Simulation summary

- NiTeO$_4$ [P2$_1$/c, #14], start: HSE06: spin-polarised G0W0@HSE06 margin from the conduction edge up to the lowest empty d level by G0W0 from HSE06 2.78 eV